cubic Sr2ScSbO6 (Fm-3m); vdW-DF3-opt1; conventional cell volume (Z = 4) 523.4 Å³
In2SeBr2Cl2 (Fmmm); HSE06; conventional cell volume (28 atoms) 958.9 Å³